{"formula": "CuMoC2O4NH5", "sg": "P-1", "xc": "r2SCAN", "gap slope with pressure [meV/GPa]": -45.6, "computed gap slope with log volume [eV]": 1.06, "computed least direct gap slope with log volume [eV]": 0.19, "log moment slope with log volume": -0.01, "hydrostatic bulk modulus [GPa]": 23.3}